Calculated properties

cubic BaSrBiMgO6 [F-43m] / DFT (r2SCAN) / Curie temperature: 123 K / mean field temperature: 159 K / Curie Weiss temperature: 159 K / magnon bandwidth: 687 meV